Calculated properties

Sr3Au2In3 (space group Cmcm) | r2SCAN | wavelength of the reflectance dip 410 nm | dip reflectance 44 %
Mg2NiCu (space group Fm-3m) | r2SCAN | wavelength of the reflectance dip 670 nm | dip reflectance 57 %
Ag3TiSe4 (space group P-43m) | r2SCAN+rVV10 | wavelength of the reflectance dip 440 nm | dip reflectance 24 %
YPt6Zn (space group P4/mmm) | r2SCAN | wavelength of the reflectance dip 630 nm | dip reflectance 51 %
Sc2Ir (space group Pnma) | r2SCAN | wavelength of the reflectance dip 540 nm | dip reflectance 44 %
CaPtSi3 (space group I4mm) | r2SCAN | wavelength of the reflectance dip 520 nm | dip reflectance 44 %
LaRhPF (space group P4/nmm) | r2SCAN | wavelength of the reflectance dip 510 nm | dip reflectance 37 %
Mg2Ir3P (space group R-3m) | r2SCAN | wavelength of the reflectance dip 530 nm | dip reflectance 55 %
TiCoNiGe (space group F-43m) | r2SCAN | wavelength of the reflectance dip 620 nm | dip reflectance 39 %
SnSbF6 (space group Fm-3m) | r2SCAN | wavelength of the reflectance dip 670 nm | dip reflectance 0.0 %
Ca3PdAu8 (space group R3m) | r2SCAN | wavelength of the reflectance dip 510 nm | dip reflectance 52 %
La2IrPdP2 (space group P-6m2) | r2SCAN | wavelength of the reflectance dip 520 nm | dip reflectance 27 %